DFT results

DD-r2SCANH with spin-orbit coupling predicts that Ag1 Cu2 Te4 V1 (P4̄2m) has a theoretical band gap E_g of 1.1 eV.
r²SCAN gives Ce1 Cu2 Np1 O2 S2 (P4mm) a Ce-projected spin moment magnitude from a calculation with spin-orbit coupling of 0.92 μB, a Np-projected spin moment magnitude from a calculation with spin-orbit coupling of 3.15 μB and a net spin magnetic moment including spin–orbit interaction of 4.86 μB per formula unit.